Simulation summary

Within r2SCAN meta-GGA, Ti3CSb (Cmcm) is found to have a convex hull distance ΔE_hull of 0.0 meV/atom, a crystal binding energy relative to isolated atoms of 5.62 eV/atom, a Fermi-level density of states of 0.56 per eV per atom, a γ_band of 6.55 mJ/(mol K²), a D_calc of 6.03 g cm⁻³ and a SOC-corrected formation energy of -0.775 eV/atom. Y2Pd3Ag4 (C2/m) was studied in r2SCAN meta-GGA, where its convex hull distance ΔE_hull equals 66 meV/atom, its crystal binding energy relative to isolated atoms equals 4.03 eV/atom, its Fermi-level density of states equals 0.41 per eV per atom, its γ_band equals 8.82 mJ/(mol K²) and its D_calc equals 9.28 g cm⁻³. Sc4Pt9Al24 (P-1) was studied in r2SCAN meta-GGA, where its convex hull distance ΔE_hull equals 0.0 meV/atom, its crystal binding energy relative to isolated atoms equals 5.10 eV/atom, its Fermi-level density of states equals 0.21 per eV per atom, its γ_band equals 18.1 mJ/(mol K²), its D_calc equals 7.06 g cm⁻³ and its SOC-corrected formation energy equals -0.946 eV/atom. Within r2SCAN meta-GGA, CrMnAl4 (P4/mmm) is found to have a convex hull distance ΔE_hull of 65 meV/atom, a crystal binding energy relative to isolated atoms of 3.69 eV/atom, a Fermi-level density of states of 0.31 per eV per atom, a γ_band of 4.38 mJ/(mol K²) and a D_calc of 4.22 g cm⁻³. Within r2SCAN meta-GGA, ScIrGa4 (Cmcm) is found to have a convex hull distance ΔE_hull of 71 meV/atom, a crystal binding energy relative to isolated atoms of 4.31 eV/atom, a Fermi-level density of states of 0.31 per eV per atom, a γ_band of 4.32 mJ/(mol K²), a D_calc of 8.40 g cm⁻³ and a SOC-corrected formation energy of -0.552 eV/atom. MoRh2Pt2 (C2/m) was studied in r2SCAN meta-GGA, where its convex hull distance ΔE_hull equals 51 meV/atom, its crystal binding energy relative to isolated atoms equals 5.80 eV/atom, its Fermi-level density of states equals 1.08 per eV per atom, its γ_band equals 12.80 mJ/(mol K²), its D_calc equals 15.73 g cm⁻³ and its SOC-corrected formation energy equals -0.222 eV/atom. NiCu3 (Pmmn) was studied in r2SCAN meta-GGA, where its convex hull distance ΔE_hull equals 40 meV/atom, its crystal binding energy relative to isolated atoms equals 4.04 eV/atom, its Fermi-level density of states equals 0.40 per eV per atom, its γ_band equals 3.80 mJ/(mol K²) and its D_calc equals 9.28 g cm⁻³. SrAg6Ga2 (P4/mmm) was studied in r2SCAN meta-GGA, where its convex hull distance ΔE_hull equals 29 meV/atom, its crystal binding energy relative to isolated atoms equals 2.92 eV/atom, its Fermi-level density of states equals 0.39 per eV per atom, its γ_band equals 8.19 mJ/(mol K²) and its D_calc equals 8.16 g cm⁻³. ScZrFeCo (P4mm) was studied in r2SCAN meta-GGA, where its convex hull distance ΔE_hull equals 104 meV/atom, its crystal binding energy relative to isolated atoms equals 4.93 eV/atom, its Fermi-level density of states equals 0.41 per eV per atom, its γ_band equals 3.84 mJ/(mol K²) and its D_calc equals 6.53 g cm⁻³. Within r2SCAN meta-GGA, CrCo (Cm) is found to have a convex hull distance ΔE_hull of 240 meV/atom, a crystal binding energy relative to isolated atoms of 3.87 eV/atom, a Fermi-level density of states of 1.11 per eV per atom, a γ_band of 5.22 mJ/(mol K²) and a D_calc of 7.87 g cm⁻³. Y5Fe2Se2 (Cmcm) was studied in r2SCAN meta-GGA, where its convex hull distance ΔE_hull equals 74 meV/atom, its crystal binding energy relative to isolated atoms equals 4.72 eV/atom, its Fermi-level density of states equals 0.56 per eV per atom, its γ_band equals 11.97 mJ/(mol K²) and its D_calc equals 5.63 g cm⁻³. ZrNbGe2Sb2 (P4mm) was studied in r2SCAN meta-GGA, where its convex hull distance ΔE_hull equals 4 meV/atom, its crystal binding energy relative to isolated atoms equals 4.67 eV/atom, its Fermi-level density of states equals 0.28 per eV per atom, its γ_band equals 3.96 mJ/(mol K²), its D_calc equals 7.88 g cm⁻³ and its SOC-corrected formation energy equals -0.510 eV/atom. Within r2SCAN meta-GGA, CaGaSi (P63/mmc) is found to have a convex hull distance ΔE_hull of 2 meV/atom, a crystal binding energy relative to isolated atoms of 3.73 eV/atom, a Fermi-level density of states of 0.32 per eV per atom, a γ_band of 2.25 mJ/(mol K²) and a D_calc of 3.56 g cm⁻³. Experimentally, CaGaSi (phase not stated) has a Sommerfeld coefficient of 3.9 mJ/(mol K²). Dy3Sc2S7 (C2/m) was studied in r2SCAN meta-GGA, where its convex hull distance ΔE_hull equals 7 meV/atom, its Fermi-level density of states equals 0.11 per eV per atom, its γ_band equals 3.2 mJ/(mol K²) and its D_calc equals 5.25 g cm⁻³. Within r2SCAN meta-GGA, BaSr2In (P4mm) is found to have a convex hull distance ΔE_hull of 49 meV/atom, a crystal binding energy relative to isolated atoms of 2.30 eV/atom, a Fermi-level density of states of 0.51 per eV per atom, a γ_band of 4.80 mJ/(mol K²) and a D_calc of 3.74 g cm⁻³. Na3Ca2TeO6 (C2/m) was studied in r2SCAN meta-GGA, where its convex hull distance ΔE_hull equals 90 meV/atom, its crystal binding energy relative to isolated atoms equals 4.32 eV/atom, its Fermi-level density of states equals 0.14 per eV per atom, its γ_band equals 4.0 mJ/(mol K²), its D_calc equals 3.88 g cm⁻³ and its SOC-corrected formation energy equals -2.093 eV/atom. Y2ScMg6 (P6/mmm) was studied in r2SCAN meta-GGA, where its convex hull distance ΔE_hull equals 42 meV/atom, its crystal binding energy relative to isolated atoms equals 2.55 eV/atom, its Fermi-level density of states equals 0.83 per eV per atom, its γ_band equals 17.64 mJ/(mol K²) and its D_calc equals 2.69 g cm⁻³. Within r2SCAN meta-GGA, Cs(O2)4 (C2/m) is found to have a convex hull distance ΔE_hull of 0.0 meV/atom, a crystal binding energy relative to isolated atoms of 2.95 eV/atom, a Fermi-level density of states of 0.46 per eV per atom, a γ_band of 9.72 mJ/(mol K²) and a D_calc of 2.87 g cm⁻³. Within r2SCAN meta-GGA, Zr2TaAu (Pmmm) is found to have a convex hull distance ΔE_hull of 87 meV/atom, a crystal binding energy relative to isolated atoms of 5.94 eV/atom, a Fermi-level density of states of 0.82 per eV per atom, a γ_band of 7.76 mJ/(mol K²), a D_calc of 11.59 g cm⁻³ and a SOC-corrected formation energy of -0.273 eV/atom. Within r2SCAN meta-GGA, InSe (indium monoselenide) (I4/mmm) is found to have a convex hull distance ΔE_hull of 76 meV/atom, a crystal binding energy relative to isolated atoms of 3.07 eV/atom, a Fermi-level density of states of 0.04 per eV per atom, a γ_band of 0.18 mJ/(mol K²) and a D_calc of 6.43 g cm⁻³. When InSe (rhombohedral, R3m) is measured, the density is 5.53 g/cm³. LaYNi2Ga2 (P-3m1) was studied in r2SCAN meta-GGA, where its convex hull distance ΔE_hull equals 62 meV/atom, its crystal binding energy relative to isolated atoms equals 4.41 eV/atom, its Fermi-level density of states equals 1.01 per eV per atom, its γ_band equals 14.28 mJ/(mol K²) and its D_calc equals 6.75 g cm⁻³. YTe2 (Immm) was studied in r2SCAN+rVV10, where its convex hull distance ΔE_hull equals 21 meV/atom, its crystal binding energy relative to isolated atoms equals 4.51 eV/atom, its Fermi-level density of states equals 0.31 per eV per atom, its γ_band equals 2.19 mJ/(mol K²), its D_calc equals 6.27 g cm⁻³ and its SOC-corrected formation energy equals -1.394 eV/atom. La3Au2Sn2 (C2/m) was studied in r2SCAN meta-GGA, where its convex hull distance ΔE_hull equals 22 meV/atom, its crystal binding energy relative to isolated atoms equals 4.51 eV/atom, its Fermi-level density of states equals 0.79 per eV per atom, its γ_band equals 12.95 mJ/(mol K²), its D_calc equals 8.53 g cm⁻³ and its SOC-corrected formation energy equals -0.928 eV/atom. Within r2SCAN meta-GGA, Ca2AgZn (Amm2) is found to have a convex hull distance ΔE_hull of 10 meV/atom, a crystal binding energy relative to isolated atoms of 2.40 eV/atom, a Fermi-level density of states of 0.63 per eV per atom, a γ_band of 5.92 mJ/(mol K²) and a D_calc of 3.96 g cm⁻³.